First-principles data

## magnesium platinum titanium oxide (Mg2PtTi2O8) (C2/m), (100) surface, sites: 1
RPA, on RPBE's structures results
ΔE_ads of OH at the RPA level: 1.43 eV